Calculated properties

crystal	symmetry	method	result
BeCu2SiSe4	I-42m	HSE06	cell volume V (16 atoms) 318.4 Å³; volume per atom 19.90 Å³
AgCuO2	P21/c	MACE-MPA-0 (machine-learned potential)	cell volume V (8 atoms) 98.97 Å³; volume per atom 12.37 Å³
Sr2Mn2OSe2F2	I4/mmm	r²SCAN	cell volume V 323.3 Å³; number of formula units Z 2
Zn4Si2O7(OH)2·H2O	Imm2	B3LYP	cell volume V 476.0 Å³; number of formula units Z 2
RaTiO3	Amm2	r²SCANh	cell volume V (Z = 2) 138.6 Å³
ScInTe2	R-3m	HSE06	cell volume V (hexagonal axes, Z = 3) 371.9 Å³
Hf5Tl2B8	R-3m	r²SCAN	cell volume V (hexagonal axes, 45 atoms) 567.4 Å³; volume per atom 12.61 Å³
Cs2HgSe	Fm-3m	vdW-DF2	cell volume V 685.4 Å³; number of formula units Z 4